DFT results

Formula & Symmetry & System & Theory & Result \\
\hline
PbSnIn2Cu8Sb4 & Cmmm & - & r2SCAN & energy of formation 0.23 eV per atom \\
P42/mnm MnO2(110) on F-43m CdSe(110) & - & - & r²SCAN+rVV10 & work of separation 1.14 J/m²; shortest distance across 2.20 Å; interface dipole 1.30 eV \\
α-AlLi3H6 & - & n-type carriers & r²SCAN+SOC & Seebeck coefficient at 900 K (doping 1e+18 per cm³) -785 μV/K; Seebeck coefficient at 900 K (doping 1e+19 per cm³) -587 μV/K; Seebeck coefficient at 900 K (doping 1e+20 per cm³) -388 μV/K; Seebeck coefficient at 900 K (doping 1e+21 per cm³) -193 μV/K \\
CuPd2Sr6 & C2/m & - & r²SCAN+rVV10 & electrons per atom (filled shells, Pd 4d) 9.8; band centre from the Fermi level (filled shells, Pd 4d) -2.93 eV; electrons per atom (filled shells, Cu 3d) 9.9; band centre from the Fermi level (filled shells, Cu 3d) -3.08 eV \\
HoCuIn & P-62m & (0001) surface, ending in Cu2In3 over Ho3Cu & r2SCAN & work function 4.34 eV \\
PtSnMoS6 & P312 & sheet, 3 layers & rVV10 & cleavage energy 0.36 J/m² \\
V3O5F & Pm & - & r²SCAN+U & net moment 0.44 μB per atom \\
RuTlBr6 & C2/m & - & HSE06 & computed band gap 1.24 eV \\